Calculated properties

Task: estimate the r²SCAN with HSE06 band edges result for a vacancy on the N sublattice in CuCaN (space group P4_2/mmc, tetragonal).
Answer: ε(+1/0) − Ev 1.20 eV and Ec − ε(+1/0) 0.18 eV

Task: estimate the DD-RSH-CAM result for Si on Al's site in BaAl2(P2O7)2 (space group P-1).
Answer: ε(+1/-1) − Ev 8.32 eV and Ec − ε(+1/-1) 1.96 eV

Q: What does r²SCAN with HSE06 band edges give for Al-site Mg in AlHg2AgS4 (space group I-42m, tetragonal)?
A: The ε(+1/-1) − Ev is 0.28 eV and the Ec − ε(+1/-1) is 1.29 eV.

Task: estimate the r2SCAN meta-GGA result for Mg on Hf's site next to interstitial Li in monoclinic HfO2 (space group P21/c) (remark: the host may rearrange around Mg_Hf–Li_i(+1)).
Answer: ε(+1/-1) − Ev 0.16 eV

Q: What does HSE06 hybrid DFT give for N-site O adjacent to Al-site Mg in wurtzite AlN (space group P6_3mc, hexagonal)?
A: The ε(+1/0) − Ev is 0.10 eV and the Ec − ε(+1/0) is 5.50 eV.

Q: What does r²SCAN with HSE06 band edges give for interstitial Ca in Ca4CN4 (space group Pnma, orthorhombic) (remark: further charges may be stable)?
A: The ε(+2/0) − Ev is 1.51 eV and the Ec − ε(+2/0) is 1.28 eV.

Q: What does DD-RSH-CAM give for Zr-site Cd in monoclinic ZrO2?
A: The ε(0/-2) − Ev is 1.93 eV and the Ec − ε(0/-2) is 4.35 eV.

Task: estimate the r2SCAN meta-GGA result for Al on Hf's site in amorphous HfAl2O5 (mean over sites) (remark: the same calculation in HSE06 failed its lab check; a learned potential made the glass).
Answer: ε(0/-1) − Ev 0.53 eV